| Crystal | Symmetry | Case | Theory | Remark | Result |
|---|---|---|---|---|---|
| ordered Cs$_{0.25}$Rb$_{0.75}$CaAs$_{0.5}$Sb$_{0.5}$ | No. 107 | - | r²SCAN | - | E$_f$ -1.0 eV/atom |
| Li$_3$MnFe$_2$(BO$_3$)$_3$ | No. 1 | - | HSE | - | theoretical band gap 3.5 eV |
| ZrNiBC | No. 129 | - | r²SCAN | - | ρλ along the worst axis 12.6 ×10⁻¹⁶ Ω m² |
| TiVN | No. 129 | - | r²SCAN | - | compression modulus 242 GPa |
| cassiterite (SnO$_2$) | - | defect pair of substitutional Zn on the Sn site and substitutional Zn on the Sn site (Zn$_\text{Sn}$–Zn$_\text{Sn}$) | PBE0 | the host may rearrange around Zn_Sn–Zn_Sn(-1); the host may rearrange around Zn_Sn–Zn_Sn(-2) | (2−/−) CTL above the VBM 2.05 eV |
| PuSr3N4 | Fmm2, No. 42 | - | HSE | - | theoretical band gap 1.2 eV |
| Y$_4$Ir$_3$Cu | No. 123 | - | r²SCAN | - | Y–Ir nearest-neighbor distance 2.96 Å; Y–Cu nearest-neighbor distance 2.98 Å |
| MoOBr2 | P42/mcm | - | r2SCAN+U+rVV10 | - | compression modulus 38 GPa |
| YInSe3 | R3m | - | r2SCAN+rVV10 | - | highest phonon frequency ω$_{max}$ 267 cm-1; frequency of the uppermost LO branch as q → 0 267 cm-1; centroid of the phonon DOS 138 cm-1; Debye temperature θ$_D$ from the average phonon frequency 264 K; max. phononic bandgap width 21 cm-1; zero-point energy (ZPE) 25.6 meV/atom |
| weberite-type Na$_2$ZnAlF$_7$ | - | - | r²SCAN | - | bandgap pressure coefficient α$_P$ 35.2 meV/GPa; theoretical change in band gap per unit volumetric strain -2.47 eV; theoretical a$_V$ (lowest direct gap) -2.47 eV; incompressibility K 70.2 GPa |
| NbZr2Se3Te2S | Cm | - | rev-vdW-DF2 | - | DOS within ~0.2 eV of E$_F$ 0.465 states/eV per atom |
| YTaO$_4$(010) (P2/c)/YNbO$_4$(010) (C2/c) | - | - | r2SCAN+rVV10 with HSE06 band edges | - | valence-band offset (YTaO$_4$ minus YNbO$_4$) 0.0162 eV; conduction-band offset (YTaO$_4$ minus YNbO$_4$) 0.465 eV |